MnNiPtAl (F4̄3m) was studied in r²SCAN+rVV10, where its volume of the unit cell (16 atoms) equals 213.2 Å³.